DFT results

crystal & symmetry & method & result \\
\hline
Rb6Li2Ag4BiSb3 & Cm, #8 & PBEsol & unit cell volume 1088 Å³; number of atoms in the cell 32 \\
Lu3Ta2N6 & I4/mmm, #139 & r2SCAN & unit cell volume (22 atoms) 291.5 Å³ \\
TmAgTe2 & P-421m & HSEsol & unit cell volume (Z = 2) 222.4 Å³; volume per atom 27.80 Å³ \\
Y2BiN2 & I4/mmm, #139 & HSE06 & unit cell volume (10 atoms) 226.9 Å³; volume per atom 22.69 Å³ \\
CaLaYCu6 & P6/mmm & PBEsol & unit cell volume (Z = 2) 336.7 Å³ \\
Li2O & Pnma & PBEsol & unit cell volume 91.17 Å³; number of atoms in the cell 12 \\
MgCu2S2 & P-3m1, #164 & PBEsol & unit cell volume 75.48 Å³; number of atoms in the cell 5 \\
La6Bi2SbSe3 & C2/m & r2SCAN+rVV10 & unit cell volume 764.9 Å³; number of atoms in the cell 24 \\